Simulation summary

2H-SiC (P63mc), electrons
functional: PBEsol on HSE06 bands
300 K effective mass for conductivity in the a direction: 0.42 m_e
c-axis conductivity mass at 300 K: 0.25 m_e